pyrite-type zinc disulfide was studied in DFT (PBEsol), where its volume of the conventional unit cell equals 203.0 Å³ and its number of atoms in the cell equals 12.
Within PET-MAD-S 1.6 (machine-learned potential), bismuth oxytelluride (I4/mmm) is found to have a volume of the conventional unit cell (10 atoms) of 203.2 Å³.
Within PET-OMat-S (machine-learned potential), palladium cobalt nickel oxide (Pd2Co3NiO6) (C2/m) is found to have a volume of the conventional unit cell of 249.6 Å³, a number of formula units Z of 2 and a volume per atom of 10.40 Å³.
Within optB88-vdW, WSTe (P-3m1) is found to have a volume of the conventional unit cell (6 atoms) of 134.6 Å³ and a volume per atom of 22.44 Å³.
Ga2Sb2NP3 (P3m1) was studied in PET-OMat-S (machine-learned potential), where its volume of the conventional unit cell equals 184.1 Å³ and its number of atoms in the cell equals 8.
Within DFT (PBEsol), Cu3Au-type TiPt3 is found to have a volume of the conventional unit cell of 59.24 Å³, a number of formula units Z of 1 and a volume per atom of 14.81 Å³.
Within PBE+D3(BJ), LuLiH2F2 (R3m) is found to have a volume of the conventional unit cell (hexagonal axes, 18 atoms) of 207.7 Å³.
iron tin silicide (Fe9Sn2Si) (Immm) was studied in MACE-MPA-0 (machine-learned potential), where its volume of the conventional unit cell equals 308.8 Å³, its number of atoms in the cell equals 24 and its volume per atom equals 12.87 Å³.
the Ti-Mn-Mo compound TiMn4Mo (F-43m) was studied in r2SCAN meta-GGA, where its volume of the conventional unit cell equals 293.7 Å³ and its number of atoms in the cell equals 24.
β-manganese pyrovanadate (C2/m) was studied in DFT (PBEsol) (remark: doubtful: it relaxed to a cell whose proportions differ from the given one's by over 8%), where its volume of the conventional unit cell (22 atoms) equals 264.5 Å³.
Within r2SCAN meta-GGA, calcium lanthanum platinum boride (CaLaPt8B2) (P6/mmm) is found to have a volume of the conventional unit cell of 198.8 Å³, a number of formula units Z of 1 and a volume per atom of 16.57 Å³.
Within HSEsol, Ag4Mg7Ga4SnSe16 (P1) is found to have a volume of the conventional unit cell of 812.2 Å³ and a number of formula units Z of 1.
HfTi3 (Pmmm) was studied in PET-MAD-S 1.6 (machine-learned potential), where its volume of the conventional unit cell equals 75.43 Å³ and its number of atoms in the cell equals 4.
niobium zinc germanide (NbZn2Ge) (P4/mmm) was studied in PET-MAD-S 1.6 (machine-learned potential), where its volume of the conventional unit cell equals 60.74 Å³, its number of atoms in the cell equals 4 and its volume per atom equals 15.19 Å³.
Within PET-MAD-S 1.6+D3(BJ) (machine-learned potential), Cu4Zn2Sn2Se7S (P1) is found to have a volume of the conventional unit cell of 357.5 Å³, a number of formula units Z of 1 and a volume per atom of 22.34 Å³.
silver mercury indium sulfide (AgHg2InS4) (I-42m) was studied in HSE06 hybrid DFT, where its volume of the conventional unit cell (16 atoms) equals 406.1 Å³ and its volume per atom equals 25.38 Å³.
Within r2SCAN+rVV10, Ba4Sn3 (I-43d) is found to have a volume of the conventional unit cell (Z = 4) of 1158 Å³.
Within DFT-LDA, B2 ScAg (Pm-3m) is found to have a volume of the conventional unit cell of 37.19 Å³ and a number of atoms in the cell of 2.
the U-Ir-Sn compound UIrSn2 (C2/m) was studied in DFT (PBE), where its volume of the conventional unit cell equals 754.9 Å³, its number of formula units Z equals 8 and its volume per atom equals 23.59 Å³.
Within r2SCAN meta-GGA, the Ti-Cu-In compound Ti2Cu2In (P4/mbm) is found to have a volume of the conventional unit cell (10 atoms) of 155.9 Å³ and a volume per atom of 15.59 Å³.
the Nb-Ir-Sn compound Nb6IrSn (Pm-3) was studied in r2SCAN meta-GGA, where its volume of the conventional unit cell (Z = 1) equals 142.4 Å³.
Within r2SCAN meta-GGA, the Zr-Mn-Pd compound Zr5Mn4Pd (P4/mmm) is found to have a volume of the conventional unit cell (10 atoms) of 188.8 Å³ and a volume per atom of 18.88 Å³.
hafnium tin selenide (HfSn2Se6) (C2/m) was studied in PET-OMat-S+D3(BJ) (machine-learned potential), where its volume of the conventional unit cell (Z = 2) equals 457.3 Å³.
Nd2NI3 (C2/m) was studied in vdW-DF-cx, where its volume of the conventional unit cell equals 765.6 Å³, its number of formula units Z equals 4 and its volume per atom equals 31.90 Å³.